First-principles data

TiAgCuFr2Se4 in #21
functional: DFT (r2SCAN)
harmonic mean of the directional hole effective masses: 0.875 m_0

Ag2CaSiS4 in #23
functional: DFT (PBEsol)
harmonic mean of the directional hole effective masses: 0.349 m_0
Hill-averaged shear modulus GH: 14.21 GPa
Hill-averaged Young's modulus: 39.17 GPa
max. Γ phonon freq. (computed cell): 504.3 cm^-1
ν_VRH: 0.378
polycrystalline longitudinal sound velocity: 4.159 km s⁻¹

Al3Ga4Sb7 in #160
functional: DFT (PBEsol)
harmonic mean of the directional hole effective masses: 0.074 m_0
Hill-averaged shear modulus GH: 30.35 GPa
Hill-averaged Young's modulus: 76.36 GPa
C11: 98.11 GPa
C12: 32.42 GPa

MgBa2Se2Cl2 in #139
functional: BLYP
harmonic mean of the directional hole effective masses: 0.762 m_0
C11: 53.24 GPa
C12: 16.79 GPa
C13: 18.96 GPa
C33: 50.54 GPa

Cu2Mg2Ba3As4 in #164, +2% uniaxial strain along [11-20], other dimensions held
functional: DFT (PBEsol)
remark: doubtful: the gap is so narrow that the bands may be inverted
harmonic mean of the directional hole effective masses: 0.125 m_0

Ag6As2O6SeS in R3
functional: r2SCAN+D3(BJ)
harmonic mean of the directional hole effective masses: 0.775 m_0

Zn7SrO8 in #156
functional: DFT (PBEsol)
harmonic mean of the directional hole effective masses: 0.551 m_0

TaLaO4 in #61, +2.4% biaxial strain in the (001) plane, other dimensions held
functional: rev-vdW-DF2
harmonic mean of the directional hole effective masses: 2.220 m_0

KHBr2 in #140
functional: optB88-vdW
harmonic mean of the directional hole effective masses: 0.981 m_0
Hill-averaged shear modulus GH: 8.73 GPa
Hill-averaged Young's modulus: 22.91 GPa
C11: 37.48 GPa
C12: 20.73 GPa

BiN2F5 in Immm
functional: r2SCAN+D3(BJ)
remark: doubtful
harmonic mean of the directional hole effective masses: 6.733 m_0

Nb2YLaO8 in #82
functional: DFT (PBEsol)
remark: doubtful
harmonic mean of the directional hole effective masses: 1.877 m_0

Al2SSe2 in #109
functional: DFT (r2SCAN)
harmonic mean of the directional hole effective masses: 0.555 m_0

Sr2RaSe3 in #164
functional: DFT (PBEsol)
harmonic mean of the directional hole effective masses: 0.415 m_0
Hill-averaged shear modulus GH: 25.27 GPa
Hill-averaged Young's modulus: 63.17 GPa
C11: 72.27 GPa
C12: 22.29 GPa

InRbP in #12
functional: DFT (LDA)
harmonic mean of the directional hole effective masses: 0.462 m_0

ilmenite TiNiO3, at 4 GPa
functional: HLE17
harmonic mean of the directional hole effective masses: 1.599 m_0
maximum site-projected spin moment: 1.576 μ_B
measured: TiNiO3 (trigonal, R-3) at ambient pressure: ordered moment = 2.2 μB (for Ni, 4.2 K)

HfLuSbO6 in #149
functional: TASK
remark: doubtful
harmonic mean of the directional hole effective masses: 2.851 m_0

Sc4InN5 in #87, +0.75% biaxial strain in the (001) plane
functional: DFT (r2SCAN)
harmonic mean of the directional hole effective masses: 0.448 m_0
strain-induced change in total energy: 1.476 meV atom⁻¹
avg. in-plane stress (+ = tension): 2.951 GPa

Sc3HF2Br3I3 in #8
functional: rVV10
remark: doubtful
harmonic mean of the directional hole effective masses: 0.660 m_0

Hf2N2S in #194
functional: DFT (r2SCAN)
harmonic mean of the directional hole effective masses: 0.451 m_0

Sc2O2Se in #164
functional: vdW-DF3-opt2
harmonic mean of the directional hole effective masses: 0.471 m_0
Hill-averaged shear modulus GH: 73.89 GPa
Hill-averaged Young's modulus: 187.3 GPa
C11: 220.2 GPa
C12: 93.57 GPa

Mg7BeS6Se2 in #156
functional: DFT (PBEsol)
harmonic mean of the directional hole effective masses: 0.671 m_0

Ga3In2P5 in #8, -2.4% uniaxial strain along [010]
functional: DFT (r2SCAN)
harmonic mean of the directional hole effective masses: 0.224 m_0
strain-induced change in total energy: 5.161 meV atom⁻¹
uniaxial stress (+ tensile, − compressive): -3.062 GPa

ZnHg2PbS4 in #160
functional: DFT (PBEsol)
harmonic mean of the directional hole effective masses: 0.364 m_0

UCu2P2O10 in C2/m
functional: PBEsol+U
harmonic mean of the directional hole effective masses: 1.772 m_0
maximum site-projected spin moment: 0.709 μ_B